Q: What does rVV10 give for covellite CuS?
A: The magnetic moment is 0.00 μB per formula unit.